Computed values

- TlScSe2 in R-3m: r2SCAN+rVV10, harmonic ratio of the lowest phonon gap's upper edge to its lower by r2SCAN with dispersion forces (1 if there is no gap) 1, zero-point energy by r2SCAN 23.2 meV per atom, vibrational entropy at 298 K by r2SCAN 170.4 J/(mol K)